Computed values

Task: estimate the r²SCAN+rVV10 result for PuBi3K3S8 (R-3m, No. 166).
Answer: volume of the unit cell (hexagonal axes) 1273 Å³ and number of atoms in the cell 45